First-principles data

Compound, Space group, Case, Method, Remark, Result
Pb2Rb2S3, C2/c, -, r2SCAN+rVV10 shifted to the HSE06 gap, -, calculated E_onset − Eg 0.46 eV; direct optical absorption onset E_onset at 10 μm⁻¹ 3.09 eV; direct optical absorption coefficient α at λ = 589 nm 0.00 per μm; ideal PCE at 0.5 μm absorber thickness (direct transitions only) 6.2 %
BaGeB2S6, P1, electrons, r2SCAN+SOC, -, S at carrier concentration 1e+18 cm⁻³ and T = 900 K -749 uV/K; S at carrier concentration 1e+19 cm⁻³ and T = 900 K -551 uV/K; S at carrier concentration 1e+20 cm⁻³ and T = 900 K -353 uV/K; S at carrier concentration 1e+21 cm⁻³ and T = 900 K -158 uV/K
BaFe4O7Yb, P2_1, -, r2SCAN+U shifted to the HSE06 gap, -, calculated E_onset − Eg 0.10 eV; direct optical absorption onset E_onset at 10 μm⁻¹ 2.25 eV; direct optical absorption coefficient α at λ = 589 nm 0.00 per μm; ideal PCE at 0.5 μm absorber thickness (direct transitions only) 10.7 %
NbTi3Zn, C2/m, -, r2SCAN, -, magnitude of the Zn quadrupole coupling constant 5.45 MHz; position of the highest-frequency peak in the zinc NQR spectrum 1.46 MHz
Ag3Pt5, R-3m, -, HSE06, -, density of states within about 0.2 eV of the Fermi energy 0.437 states/eV per atom
IrKS2, P-3m1, -, PBEsol0, -, cell volume per atom 19.7 Å³ per atom
Be4Cu3Pd, I4/mmm, -, "r2SCAN, for the best-conducting or the mean polarisation", above a zero of ε1 at 3.60 eV that is too damped to count, lowest plasmon energy for the most conductive or the average polarisation 16.44 eV
MnFe14Al, Cmmm, -, r2SCAN, -, cell volume per atom 11.9 Å³ per atom
Br6Na2Te, R-3, -, r2SCAN+rVV10, -, rms vibrational amplitude of sodium along a single axis at T = 0 K 0.079 Å; rms vibrational amplitude of tellurium along a single axis at T = 0 K 0.041 Å; rms vibrational amplitude of bromine along a single axis at T = 0 K 0.055 Å
CdCoPu2O8, Cmmm, -, r2SCAN+U, -, calculated direct band gap 1.05 eV; calculated band-gap energy (incl. SOC) 0.92 eV
CoF9Pd2, P-3, -, r2SCAN, -, magnetization M 0.33 μB/atom
corundum-type Mg4Nb2O9, -, -, r2SCAN, -, temperature derivative of the energy gap at 300 K -0.74 meV/K; zero-point motion correction to the bandgap -672 meV; vibrational correction to the energy gap at 300 K including zero-point motion -770 meV; change in band gap from 0 to 300 K -98 meV; mean optical dielectric constant 3.80